crystal & space group & method & result \\
\hline
CsNa$_2$AgCl$_4$ & Cmcm & hybrid DFT (HSE06) & calculated VBM–CBM gap 4.7 eV \\
Fe$_7$Co$_5$MnNi & P4mm & DFT-PBEsol & density ρ 8.662 g/cm3; average nearest-neighbour interatomic distance 2.417 Å; lattice parameter a 2.800 Å; length of lattice vector c 19.54 Å; ⟨d⟩ from the Mn site to its 12 NNs 2.542 Å \\